First-principles data

Compound & Space group & Case & Theory & Remark & Result \\
\hline
MoW$_3$Se$_4$S$_4$ & P$\bar{6}$m2, No. 187 & - & r2SCAN+rVV10 & - & pressure coefficient of the band gap dE_g/dP -19.6 meV/GPa; calculated V(dE_g/dV) 0.79 eV; calculated slope of the minimum direct gap vs. ln(V/V$_0$) -1.81 eV; bulk modulus (K) 40.3 GPa \\
V2SiS4 & Fd-3m & - & r2SCAN+rVV10 & - & average volume per atom 17.4 Å3/atom \\
Cr$_4$GaAuS$_8$ & F$\bar{4}$3m, No. 216 & calculated at 600 K & r²SCAN & - & frequency at 50% cumulative lattice thermal conductivity for 100 nm grains 114 cm-1; frequency at 90% cumulative lattice thermal conductivity for 100 nm grains 207 cm-1 \\
Zn$_3$Ta & P6$_3$/mmc, No. 194 & Mn$_{\mathrm{Ta}}$ defect (site 2 of 2), sublattice concentration 1/12 & vdW-DF2 & - & DOS within ~0.4 eV of E$_F$ 0.393 states/eV per atom; near-E$_F$ spin polarization 4.66 %; net spin magnetic moment per cell 1.626 μB; largest local spin magnetic moment μ$_{spin}$ 2.217 μB \\
PtSe & P4$_2$/mmc, No. 131 & electrons as charge carriers & r2SCAN + spin-orbit coupling & The undoped crystal's own electrons and holes change the coefficient by 10 μV/K or more up to 10¹⁸ per cm³ at 300 K, up to 10¹⁹ at 600 K and up to 10²⁰ at 900 K, and the second set's often at heavier doping and lower temperature too. Those values, of which some even have their sign reversed, hang on the gap, and on giving electrons and holes the same relaxation time. r2SCAN usually makes a gap too narrow. HSE06 gives these bands a gap of 1.07 eV & Seebeck coefficient at 600 K and a carrier concentration of 1e+18 cm⁻³ 36 μV K⁻¹; Seebeck coefficient at 600 K and a carrier concentration of 1e+19 cm⁻³ -115 μV K⁻¹; Seebeck coefficient at 600 K and a carrier concentration of 1e+20 cm⁻³ -160 μV K⁻¹; Seebeck coefficient at 600 K and a carrier concentration of 1e+21 cm⁻³ -68 μV K⁻¹ \\
Ir$_7$Fe & Fm$\bar{3}$m, No. 225 & - & r²SCAN & - & nearest-neighbour bond length d(Fe–Ir) 2.71 angstrom; first-neighbor distance r(Ir–Ir) 2.71 angstrom \\
Fr$_3$S$_2$O$_8$ & C2/m, No. 12 & - & r²SCAN & - & convex hull distance ΔE$_{hull}$ 51 meV per atom; volumetric mass density 5.24 g cm⁻³; E$_{form}$ (SOC) -1.773 eV per atom \\
amorphous O-Ta (28.6 at.% Ta, balance O) & - & Fe$_{\mathrm{i}}$ defect, site average & HSE06 & this method failed its lab check; a learned potential made the glass; only 1 of 6 sites gave a value & effective Hubbard correlation energy U of the defect in the +1 charge state 0.75 eV \\